First-principles data

Within r2SCAN+U, CrTaMoO6 (C2/c) is found to have a chromium 3d occupation number per atom of 4.1, a band center ε_3d − E_VBM of occupied Cr states of -2.95 eV, a tantalum 5d occupation number per atom of 2.3, a band center ε_5d − E_VBM of occupied Ta states of -5.39 eV, a molybdenum 4d occupation number per atom of 3.7 and a band center ε_4d − E_VBM of occupied Mo states of -3.94 eV.
Within r2SCAN, La3Co2Ga2N3 (I4/mmm) is found to have a lanthanum 5d occupation number per atom of 1.6, an occupied La 5d band centre relative to E_F of -2.52 eV, a lanthanum 4f occupation number per atom of 0.2, an occupied La 4f band centre relative to E_F of -2.10 eV, a cobalt 3d occupation number per atom of 7.8 and an occupied Co 3d band centre relative to E_F of -1.80 eV.
Ti2VO2(PO4)2 (P21/c) was studied in r2SCAN+U, where its titanium 3d occupation number per atom equals 1.9, its band center ε_3d − E_VBM of occupied Ti states equals -5.77 eV, its vanadium 3d occupation number per atom equals 3.4, its band center ε_3d − E_VBM of occupied V states equals -1.09 eV, its phosphorus 3p occupation number per atom equals 1.0 and its band center ε_3p − E_VBM of occupied P states equals -8.14 eV.
Within r2SCAN, Ti2Co2Ga (P4/mbm) is found to have a titanium 3d occupation number per atom of 2.9, an occupied Ti 3d band centre relative to E_F of -2.07 eV, a cobalt 3d occupation number per atom of 7.9, an occupied Co 3d band centre relative to E_F of -1.99 eV, a gallium 4s occupation number per atom of 1.2 and an occupied Ga 4s band centre relative to E_F of -6.98 eV.
SrPd2P4 (Fddd) was studied in r2SCAN, where its palladium 4d occupation number per atom equals 9.2, its occupied Pd 4d band centre relative to E_F equals -3.77 eV, its phosphorus 3p occupation number per atom equals 3.6 and its occupied P 3p band centre relative to E_F equals -4.66 eV.
LaIrBr (P-3m1) was studied in r2SCAN+rVV10, where its bromine 4p occupation number per atom equals 5.3 and its occupied Br 4p band centre relative to E_F equals -4.26 eV.
C15H17ClO (P21) was studied in r2SCAN+rVV10, where its carbon 2p occupation number per atom equals 2.9, its band center ε_2p − E_VBM of occupied C states equals -4.51 eV, its hydrogen 1s occupation number per atom equals 0.7, its band center ε_1s − E_VBM of occupied H states equals -4.91 eV, its oxygen 2p occupation number per atom equals 4.6 and its band center ε_2p − E_VBM of occupied O states equals -3.09 eV.
ScOsGe (P-62m) was studied in r2SCAN, where its scandium 3d occupation number per atom equals 1.9, its occupied Sc 3d band centre relative to E_F equals -2.60 eV, its osmium 5d occupation number per atom equals 7.2, its occupied Os 5d band centre relative to E_F equals -2.81 eV, its germanium 4s occupation number per atom equals 1.3 and its occupied Ge 4s band centre relative to E_F equals -9.82 eV.
Within r2SCAN, Ti6Pd5Pt (Cmmm) is found to have a titanium 3d occupation number per atom of 2.8, an occupied Ti 3d band centre relative to E_F of -1.87 eV, a palladium 4d occupation number per atom of 9.2, an occupied Pd 4d band centre relative to E_F of -3.86 eV, a platinum 5d occupation number per atom of 8.9 and an occupied Pt 5d band centre relative to E_F of -4.16 eV.
Within r2SCAN+rVV10, C28H24O4S4 (P-1) is found to have a sulfur 3p occupation number per atom of 3.9 and a band center ε_3p − E_VBM of occupied S states of -2.99 eV.
LiCeZrN3 (P21/m) was studied in r2SCAN, where its cerium 5d occupation number per atom equals 1.7, its band center ε_5d − E_VBM of occupied Ce states equals -2.40 eV, its cerium 4f occupation number per atom equals 0.9, its band center ε_4f − E_VBM of occupied Ce states equals -1.04 eV, its zirconium 4d occupation number per atom equals 2.2 and its band center ε_4d − E_VBM of occupied Zr states equals -2.40 eV.
Ti8Sn2Te (C2/m) was studied in r2SCAN, where its tellurium 5s occupation number per atom equals 1.6, its occupied Te 5s band centre relative to E_F equals -13.33 eV, its tellurium 5p occupation number per atom equals 4.3 and its occupied Te 5p band centre relative to E_F equals -5.16 eV.
Within r2SCAN, Sc2IrPdIn4 (Amm2) is found to have a scandium 3d occupation number per atom of 1.7, an occupied Sc 3d band centre relative to E_F of -1.88 eV, an iridium 5d occupation number per atom of 8.2, an occupied Ir 5d band centre relative to E_F of -2.53 eV, a palladium 4d occupation number per atom of 9.3 and an occupied Pd 4d band centre relative to E_F of -3.60 eV.
Ba2AgAu3As4 (P-4m2) was studied in r2SCAN, where its arsenic 4s occupation number per atom equals 1.8, its occupied As 4s band centre relative to E_F equals -10.92 eV, its arsenic 4p occupation number per atom equals 4.0 and its occupied As 4p band centre relative to E_F equals -3.18 eV.
Within r2SCAN, CuInGa (Pmmm) is found to have a copper 3d occupation number per atom of 9.7, an occupied Cu 3d band centre relative to E_F of -3.66 eV, an indium 5s occupation number per atom of 1.1, an occupied In 5s band centre relative to E_F of -5.83 eV, an indium 5p occupation number per atom of 2.1 and an occupied In 5p band centre relative to E_F of -3.72 eV.
La3YAu4 (P4/mmm) was studied in r2SCAN, where its gold 5d occupation number per atom equals 9.6 and its occupied Au 5d band centre relative to E_F equals -4.89 eV.